DFT results

- Hf₃Zn₂Ga₄ in C2/m, No. 12: DFT-r2SCAN energy above hull 48 meV/atom, cohesive energy 4.15 eV/atom, states at Fermi level 0.20 per eV per atom, unenhanced Sommerfeld coefficient 4.32 mJ/(mol K²), density 10.45 g/cm³, formation energy with spin-orbit coupling -0.438 eV/atom
- chromium germanium carbide MAX phase, double counting: fixed, bands: pbesol, kelvin: 600: PBEsol+DMFT at 600 K with a fixed double counting, paramagnetic paramagnet's gap by DMFT 0.0 eV, mass enhancement by DMFT 1.53, electronic heat capacity coefficient γ by DMFT, per formula unit 12.8 mJ/(mol K²), paramagnet's largest lasting local moment along one axis by DMFT 0.48 μB, largest instantaneous local moment along one axis by DMFT 1.98 μB [observed: Cr2GeC (Cr2AlC type, P63/mmc): band gap = 0 eV (a metal, no gap), Sommerfeld coefficient = 25 mJ/(mol K²) (specific heat)]
- Ba₂SnS₃F₂ in Pnma, No. 62: DFT-r2SCAN isochoric heat capacity (50 K) 60.0 J/(mol K), isochoric heat capacity (100 K) 121.6 J/(mol K), isochoric heat capacity (200 K) 170.4 J/(mol K), isochoric heat capacity (298 K) 184.8 J/(mol K), isochoric heat capacity (600 K) 196.0 J/(mol K), isochoric heat capacity (1000 K) 198.4 J/(mol K)
- CrV₂WN₄ in P3m1, No. 156, P3m1 atomic arrangement with 9% mixed pairs: PBEsol+DMFT electronic heat capacity coefficient γ 19.536 mJ/(mol K²)
- C40 vanadium disilicide (VSi2), -2% [0001] uniaxial strain: PBEsol+DMFT electronic heat capacity coefficient γ 5.847 mJ/(mol K²) [observed: unstrained VSi2 (P6222): Sommerfeld coefficient = 6.06 mJ/(mol K²) (low-temperature specific heat)]
- BaFe(SeO₄)₂ in P1̄, No. 2: r²SCAN+U isochoric heat capacity (50 K) 54 J/(mol K), isochoric heat capacity (100 K) 115 J/(mol K), isochoric heat capacity (200 K) 185 J/(mol K), isochoric heat capacity (298 K) 223 J/(mol K), isochoric heat capacity (600 K) 272 J/(mol K), isochoric heat capacity (1000 K) 289 J/(mol K)
- Zr₃Ni₄Sb₂As₂ in I4̄2m, No. 121: DFT-r2SCAN vibrational entropy (50 K) 23 J/(mol K), vibrational entropy (100 K) 100 J/(mol K), vibrational entropy (200 K) 243 J/(mol K), vibrational entropy (298 K) 342 J/(mol K), vibrational entropy (600 K) 527 J/(mol K), vibrational entropy (1000 K) 666 J/(mol K)
- glassy Al₂O₃–B₂O₃–SiO₂–BaO (35.2 mol% Al₂O₃, 21.1 mol% B₂O₃, 35.9 mol% SiO₂, 7.8 mol% BaO): r²SCAN+rVV10 (remark: a learned potential made the glass; the cells have voids) vibrational entropy at 300 K 1.74 k_B per atom, zero-point energy 103 meV/atom
- Y₇ScO₁₂ in C2/c, No. 15: DFT-r2SCAN isochoric heat capacity (50 K) 42 J/(mol K), isochoric heat capacity (100 K) 150 J/(mol K), isochoric heat capacity (200 K) 320 J/(mol K), isochoric heat capacity (298 K) 400 J/(mol K), isochoric heat capacity (600 K) 470 J/(mol K), isochoric heat capacity (1000 K) 488 J/(mol K)
- La2Cu2Ga3 in C2/m: DFT-r2SCAN energy above hull 122 meV/atom, cohesive energy 3.91 eV/atom, states at Fermi level 0.57 per eV per atom, unenhanced Sommerfeld coefficient 9.38 mJ/(mol K²), density 7.17 g/cm³
- V₆SiAs in Pm3̄, No. 200: PBEsol+DMFT electronic heat capacity coefficient γ 30.104 mJ/(mol K²)
- Hf5Ru4Al in P4/mmm: DFT-r2SCAN energy above hull 63 meV/atom, cohesive energy 6.78 eV/atom, states at Fermi level 0.48 per eV per atom, unenhanced Sommerfeld coefficient 11.4 mJ/(mol K²), density 12.79 g/cm³, formation energy with spin-orbit coupling -0.732 eV/atom
- Hf₂TiRh₃ in Immm, No. 71: DFT-r2SCAN energy above hull 0.0 meV/atom, cohesive energy 6.54 eV/atom, states at Fermi level 0.44 per eV per atom, unenhanced Sommerfeld coefficient 6.18 mJ/(mol K²), density 11.85 g/cm³, formation energy with spin-orbit coupling -0.920 eV/atom
- BiFeIn₂O₆ in R3, No. 146: r²SCAN+U vibrational entropy (50 K) 18 J/(mol K), vibrational entropy (100 K) 62 J/(mol K), vibrational entropy (200 K) 154 J/(mol K), vibrational entropy (298 K) 229 J/(mol K), vibrational entropy (600 K) 385 J/(mol K), vibrational entropy (1000 K) 509 J/(mol K)
- YScNi in P2₁/m, No. 11: DFT-r2SCAN energy above hull 27 meV/atom, cohesive energy 4.55 eV/atom, states at Fermi level 1.04 per eV per atom, unenhanced Sommerfeld coefficient 7.35 mJ/(mol K²), density 5.03 g/cm³
- BaSrPdO2Se in I4/mmm: PBEsol+DMFT electronic heat capacity coefficient γ 5.412 mJ/(mol K²)